DFT results

Be2PoTe (Pna2_1), H interstitial (H_i) by r2SCAN, against HSE06's band edges -> donor energy level below the bottom of the conduction band 2.22 eV, ionization energy of the deepest defect level, measured from the nearer band edge 0.43 eV, E_A − E_V 0.43 eV, formation energy of H_i⁺ at the VBM 1.64 eV